- La₂Ag₂O₂SeS [P4mm], hole transport: HSE06+SOC maximum PF/τ at room temperature 6.4 ×10¹⁰ W/(m K² s), maximum PF/τ at 600 K 18 ×10¹⁰ W/(m K² s), maximum PF/τ at 900 K 29 ×10¹⁰ W/(m K² s)
- PbGaO(BO₃) [Pnma], hole transport: HSE06+SOC maximum PF/τ at room temperature 8.4 ×10¹⁰ W/(m K² s), maximum PF/τ at 600 K 19 ×10¹⁰ W/(m K² s), maximum PF/τ at 900 K 28 ×10¹⁰ W/(m K² s)